DFT results

Calculations on As3SeZr2 (No. 99) with r2SCAN yield a magnetic moment of 0.00 μB/formula unit.
With r2SCAN, we obtain for TlMg4Te30O65 (P1) a magnetic moment of 0.00 μB/formula unit.
With HSE06, we obtain for CuN3Si2 (No. 44) a magnetic moment of 0.00 μB/formula unit.
Calculations on Hf7N16Y8Zn (No. 166) with r2SCAN yield a magnetic moment of 0.00 μB/formula unit.
Calculations on HgBe4Te5 (I-4m2) with r2SCAN yield a magnetic moment of 0.00 μB/formula unit.
With rMS-RPBEl, we obtain for FeRh4 (No. 166) (remark: another spin order may be lower) a magnetic moment of 3.00 μB/formula unit.
Calculations on Cu5H2Mn2O18P4 (No. 2) with r²SCAN+U yield a magnetic moment of 0.00 μB/formula unit.
With r2SCAN, we obtain for Mn5Sn6 (No. 71) (remark: not the ground state; doubtful: it relaxed to a cell whose proportions differ from the given one's by over 8%) a magnetic moment of 20.09 μB/formula unit.
With vdW-DF3-opt2, we obtain for Cr2AlC MAX phase (P63/mmc) (remark: in its own antiferromagnetic order) a magnetic moment of 0.00 μB/formula unit.
With r2SCAN, we obtain for NbS48Ti10V17 (No. 12) (remark: the magnetic order is undecided) a magnetic moment of 34.00 μB/formula unit.
Calculations on Zr3Hg (Pm-3n) with r2SCAN yield a magnetic moment of 0.00 μB/formula unit.
Calculations on Zn9C8H12Cl18 (No. 5) with r2SCAN yield a magnetic moment of 0.00 μB/formula unit.
Calculations on NiAs-type chromium monotelluride with PBEsol yield a magnetic moment of 3.61 μB/formula unit.
With r2SCAN, we obtain for Cr5GeB2 (I4/mcm) a magnetic moment of 0.00 μB/formula unit.
With HSE06, we obtain for Fe6BSiGe (P-6) (remark: another spin order may be lower) a magnetic moment of 14.42 μB/formula unit.
Calculations on monoclinic FeNbO4 (P2/c) with r²SCAN+U yield a magnetic moment of 0.00 μB/formula unit.